Simulation summary

When antiperovskite Ti3InN is calculated with r²SCAN, the quadrupole coupling size (In) is 4.69 MHz, the highest NQR line (In) is 0.782 MHz, the field gradient Vzz (N) is -1.67 ×10²¹ V/m², the field gradient's asymmetry (N) is 0.00, the quadrupole coupling size (N) is 0.827 MHz and the highest NQR line (N) is 0.620 MHz.

We ran r²SCAN on Bi2 Nb1 Pd9 (space group P4/mmm) and found that its states at the Fermi level per eV per atom of its element (Nb 4d) is 0.84, its states at the Fermi level per eV per atom of its element (Pd 4d) is 0.38, its states at the Fermi level per eV per atom of its element (Bi 6s) is 0.052 and its states at the Fermi level per eV per atom of its element (Bi 6p) is 0.87.

We ran r²SCAN on amorphous Zr67Ni26Al7 (remark: a learned potential made the glass; this method failed its lab check) and found that its total thermal conductivity (600 K) is 9.60 W/(m K).

We ran GGA-PBEsol on the (010) surface of MnBiS2Cl (space group Pnma) (5.7 Å film) (remark: not the ground state) and found that its work function is 4.49 eV.